Simulation summary

Q: What does DFT (r2SCAN) give for the rubidium palladium carbide Rb2PdC2 in #164 (at a temperature of 300 K)?
A: The isochoric heat capacity is 1.32 MJ/(m³ K).